Simulation summary

We ran r²SCAN + SOC on Cs2RbAg3Sb2 in R-3m and found that its valence-band spin splitting is 0.00 meV, its valence-band linear Rashba/Dresselhaus spin-splitting coefficient is 0.00 eV Å, its energy separation of the spin-split conduction bands is 0.00 meV and its CB spin-splitting coefficient α is 0.00 eV Å.

We ran DFT (r2SCAN) on the 119Sn Mössbauer spectrum of Ba4InSn3 in Pmm2 and found that its ⟨δ⟩ relative to CaSnO$_3$ or SnO$_2$ is 2.01 mm/s.